Simulation summary

crystal  symmetry  method  result
lanthanum bismuth oxide (LaBi3O6)  No. 5  r2SCAN+rVV10  volume of the unit cell (80 atoms) 1431 Å³
Ca-Ta-Ni-Pd compound Ca2Ta2NiPd11  No. 139  MACE-MPA-0 (machine-learned potential)  volume of the unit cell (32 atoms) 524.8 Å³; volume per atom 16.40 Å³
K-Tl-In compound K2TlIn  No. 216  DFT (PBE)  volume of the unit cell 552.3 Å³; number of formula units Z 4; volume per atom 34.52 Å³
CdCoAl4O8  F-43m  r2SCAN+rVV10  volume of the unit cell 556.4 Å³; number of atoms in the cell 56